crystal	symmetry	method	result
Cs2Sb4O7	C2	r²SCAN	unit cell volume 663.8 Å³; number of formula units Z 2
HfS2Te2Zr	Cm	r2SCAN+D3(BJ)	cell volume 325.4 Å³; number of formula units Z 2; volume per atom 27.11 Å³
calcium mercury fluoride CaHgF4	Cmmm	PET-MAD-S 1.6 (machine-learned potential)	conventional cell volume 195.6 Å³; number of atoms in the cell 12
ZrMoO4	P21/c	r²SCAN	unit cell volume 820.8 Å³; number of atoms in the cell 72
ThAl4C4	I4/m	r²SCAN	volume of the conventional unit cell 225.4 Å³; number of formula units Z 2
intermetallic Mn14FeGa	Cmmm	r²SCAN	unit cell volume (32 atoms) 456.3 Å³; volume per atom 14.26 Å³
GeSi6Sn	P1	PET-OMat-S (machine-learned potential)	volume of the unit cell 537.3 Å³; number of formula units Z 3
BiIn4PSb2	R3m	r²SCAN	cell volume V (hexagonal axes) 804.6 Å³; number of formula units Z 3; volume per atom 33.52 Å³